Computed values

Formula & Space group & Functional & Remark & Result \\
\hline
Ta2WAl & Fm-3m & DFT-HSE06 & - & unit cell volume (16 atoms) 268.0 Å³ \\
HfWTi$_{2}$O$_{8}$ & Cmmm & SevenNet-l3i5 (machine-learned potential) & - & unit cell volume (24 atoms) 279.1 Å³; volume per atom 11.63 Å³ \\
HfTa$_{5}$N$_{6}$ & P-6m2 & DFT-r2SCAN & - & unit cell volume (Z = 1) 128.8 Å³; volume per atom 10.74 Å³ \\
S & P3$_{2}$21 & DFT-PBE & doubtful & unit cell volume (3 atoms) 102.0 Å³ \\
CaMg$_{4}$La$_{5}$ & P4/mmm & DFT-PBEsol & - & unit cell volume 314.3 Å³; number of atoms in the cell 10; volume per atom 31.43 Å³ \\
CuCd2ZnO4 & Amm2 & DFT-PBEsol & - & unit cell volume 210.1 Å³; number of atoms in the cell 16 \\
Sc$_{3}$AlN$_{4}$ & I4/mmm & DFT-PBEsol & - & unit cell volume (16 atoms) 169.3 Å³; volume per atom 10.58 Å³ \\
CuSi$_{3}$ & Cmmm & DFT-r2SCAN & - & unit cell volume 1121 Å³; number of formula units Z 16 \\
MoP & P6$_{3}$/mmc & MACE-MPA-0 (machine-learned potential) & - & unit cell volume 113.3 Å³; number of atoms in the cell 8; volume per atom 14.17 Å³ \\
TiTa3O8 & P2/m & PET-OMat-S (machine-learned potential) & - & unit cell volume 140.7 Å³; number of atoms in the cell 12; volume per atom 11.72 Å³ \\
Nb$_{2}$CoSi$_{2}$ & C2/m & DFT-r2SCAN & - & unit cell volume (20 atoms) 283.0 Å³ \\
TiTaV2O6 & P1 & r²SCAN+U & - & unit cell volume (10 atoms) 110.4 Å³ \\
Fe4Pt5 & I4/mmm & DFT-r2SCAN & - & unit cell volume (Z = 2) 255.8 Å³; volume per atom 14.21 Å³ \\
La$_{3}$SnSi & Cmmm & r²SCAN+rVV10 & - & unit cell volume 615.0 Å³; number of formula units Z 4; volume per atom 30.75 Å³ \\
Cs2YbF4 & I4/mmm & DFT-r2SCAN & - & unit cell volume (14 atoms) 311.9 Å³ \\
Sr4N2HI & R-3m & DFT-r2SCAN & - & unit cell volume (hexagonal axes) 560.9 Å³; number of formula units Z 3 \\
Ti$_{2}$WIn & P4/mmm & TM & - & unit cell volume 68.81 Å³; number of formula units Z 1 \\
K$_{3}$Y$_{3}$MnS$_{8}$ & R-3m & r²SCAN+rVV10 & - & unit cell volume (hexagonal axes, 45 atoms) 1164 Å³ \\
Mg$_{2}$CdZnO$_{4}$ & I-42m & DFT-r2SCAN & - & unit cell volume 204.8 Å³; number of formula units Z 2 \\
K$_{2}$Na$_{2}$SnO$_{4}$ & C2/m & DFT-r2SCAN & - & unit cell volume 286.0 Å³; number of atoms in the cell 18; volume per atom 15.89 Å³ \\
GaAlAs$_{2}$ & Cm & DFT-PBEsol & - & unit cell volume 368.0 Å³; number of atoms in the cell 16 \\
MgRh$_{2}$Ge & P4/mmm & DFT-r2SCAN & - & unit cell volume 55.64 Å³; number of atoms in the cell 4 \\
KBi$_{2}$ & Fd-3m & DFT-r2SCAN & - & unit cell volume 868.9 Å³; number of formula units Z 8 \\
Rb$_{2}$VMnF$_{6}$ & Fm-3m & MACE-MPA-0 (machine-learned potential) & - & unit cell volume (Z = 4) 634.9 Å³ \\